crystal, symmetry, case, method, remark, result
Cs₃NaMoWO₈, P3m1, +0.5% biaxial strain in the (0001) plane, r2SCAN+D3(BJ)-ATM, -, mean electronic relative permittivity 2.707; long-wavelength refractive index (mean over directions) 1.645; birefringence (extraordinary less ordinary index) 0.032
MgBiAsO₄, Cm, -, DFT (PBEsol), -, mean electronic relative permittivity 4.927; long-wavelength refractive index (mean over directions) 2.220
RbHBrI, Pm, on the lattice of CsHBrI, DFT-LDA, -, mean electronic relative permittivity 2.679; long-wavelength refractive index (mean over directions) 1.637
LiHg2BSe4, I-4, -1.5% biaxial strain in the (001) plane, r2SCAN meta-GGA, doubtful, mean electronic relative permittivity 8.299; long-wavelength refractive index (mean over directions) 2.881